r²SCAN run on ZrTi2Nb6 in C2/m finished: log moment slope with log volume = 12.1
r2SCAN+rVV10 shifted to the HSE06 gap run on ordered K0.5Li0.5ZnBr3 in C2/c finished: refractive index at 589 nm (along b) = 1.78, refractive index at 589 nm (nearly perpendicular to the bc plane) = 1.79, refractive index at 589 nm (at 7° from c) = 1.80
PBE0 run on tetragonal rutile O2Sn finished: formation energy = -1.70 eV/atom [experiment: formation enthalpy -137.8 kcal/mol (crystalline)]
r²SCAN run on PtSnSr in Pnma finished: width of hyperbolic range = 0.00 eV, mean interband ε2 from 800 to 2500 nm = 35
r²SCAN run on Cl2H12Sr7 in P-6 finished: highest mode slope = 23.3 cm-1/GPa, highest mode Gruneisen parameter = 0.87, least Gruneisen parameter of modes from 50 cm-1 = 0.7, bulk modulus = 41 GPa
HSE06 run on CNi2Si2Y2 in C2/m finished: computed band gap = 0.00 eV
r²SCAN run on rutile CrO2 in P42/mnm finished: ratio of the second-greatest to the greatest of the three principal plasma energies = 1, share of sunlight that a flat surface absorbs = 68 %, transmittance of daylight through a film 10 nm thick = 76 %, plasmonic quality −ε1/ε2 at 633 nm = 0.00, reflectance at 633 nm = 14 %, contrast of the reflectance between polarisations at 633 nm = 11 points
r2SCAN+rVV10 run on P6/mmm SrPd5(10-10) on R-3m KTbS2(10-14) (remark: this method failed a lab check: work of separation) finished: work of separation = 1.27 J/m²
r2SCAN+rVV10 with HSE06 band edges run on ScNiSb(110) on top of CsBr(110) finished: valence offset (film less substrate) = 3.98 eV, conduction offset (film less substrate) = -1.23 eV
r²SCAN run on B2RhW2 in P4/mbm finished: nearest neighbours (B–B) = 1.80 Å, nearest neighbours (Rh–B) = 2.22 Å, nearest neighbours (W–B) = 2.42 Å
r2SCAN+rVV10 run on melt-quenched amorphous Ge–Se (42 at.% Ge and 58 at.% Se) (remark: a learned potential made the glass) finished: mean Born charge (Ge) = 2.26 e, mean Born charge (Se) = -1.64 e
PBEsol run on MnRh3Sc2 (010) surface in Cmmm, d_slab = 19.7 Å finished: surface energy = 1.88 J/m2